DFT results

At the r²SCAN level, chalcopyrite cadmium silicon arsenide shows a one-dimensional rms displacement of Cd atoms at 0 K of 0.045 Å, a one-dimensional rms displacement of Si atoms at 0 K of 0.049 Å and a one-dimensional rms displacement of As atoms at 0 K of 0.042 Å.
At the r2SCAN+U level, MgGaMoO4 in Imma shows a one-dimensional rms displacement of Mg atoms at 0 K of 0.049 Å, a one-dimensional rms displacement of Ga atoms at 0 K of 0.035 Å, a one-dimensional rms displacement of Mo atoms at 0 K of 0.031 Å and a one-dimensional rms displacement of O atoms at 0 K of 0.051 Å.
At the r²SCAN level, A15 V₃Au shows a one-dimensional rms displacement of V atoms at 0 K of 0.043 Å and a one-dimensional rms displacement of Au atoms at 0 K of 0.030 Å.
According to r²SCAN, Rb₂Zn₃O₄ in C2/c has a one-dimensional rms displacement of Rb atoms at 0 K of 0.048 Å, a one-dimensional rms displacement of Zn atoms at 0 K of 0.043 Å and a one-dimensional rms displacement of O atoms at 0 K of 0.060 Å.
According to r²SCAN, NaBaP₃O₉ in P2₁2₁2₁ has a one-dimensional rms displacement of Na atoms at 0 K of 0.069 Å, a one-dimensional rms displacement of Ba atoms at 0 K of 0.039 Å, a one-dimensional rms displacement of P atoms at 0 K of 0.045 Å and a one-dimensional rms displacement of O atoms at 0 K of 0.062 Å.
At the r²SCAN level, SrCu₄Sn₂ in I4/mcm shows a one-dimensional rms displacement of Sr atoms at 0 K of 0.045 Å, a one-dimensional rms displacement of Cu atoms at 0 K of 0.049 Å and a one-dimensional rms displacement of Sn atoms at 0 K of 0.038 Å.
At the r2SCAN+rVV10 level, K₂Mg₃Cl₈ in C2/m shows a one-dimensional rms displacement of K atoms at 0 K of 0.066 Å, a one-dimensional rms displacement of Mg atoms at 0 K of 0.062 Å and a one-dimensional rms displacement of Cl atoms at 0 K of 0.061 Å.
At the r²SCAN level, CeNF in P4/nmm shows a one-dimensional rms displacement of Ce atoms at 0 K of 0.030 Å, a one-dimensional rms displacement of N atoms at 0 K of 0.056 Å and a one-dimensional rms displacement of F atoms at 0 K of 0.065 Å.
At the r2SCAN+U level, Fe4O5 in Cmcm shows a one-dimensional rms displacement of Fe atoms at 0 K of 0.041 Å and a one-dimensional rms displacement of O atoms at 0 K of 0.055 Å.
According to r²SCAN, SnRuSbO6 in P42nm has a one-dimensional rms displacement of Sn atoms at 0 K of 0.029 Å, a one-dimensional rms displacement of Ru atoms at 0 K of 0.028 Å, a one-dimensional rms displacement of Sb atoms at 0 K of 0.028 Å and a one-dimensional rms displacement of O atoms at 0 K of 0.053 Å.
At the r²SCAN level, Ca₃Ga₂P₄ in C2/c shows a one-dimensional rms displacement of Ca atoms at 0 K of 0.055 Å, a one-dimensional rms displacement of Ga atoms at 0 K of 0.043 Å and a one-dimensional rms displacement of P atoms at 0 K of 0.051 Å.
According to r2SCAN+U, InGa₂MoO₆ in C2/c has a one-dimensional rms displacement of In atoms at 0 K of 0.033 Å, a one-dimensional rms displacement of Ga atoms at 0 K of 0.036 Å, a one-dimensional rms displacement of Mo atoms at 0 K of 0.032 Å and a one-dimensional rms displacement of O atoms at 0 K of 0.054 Å.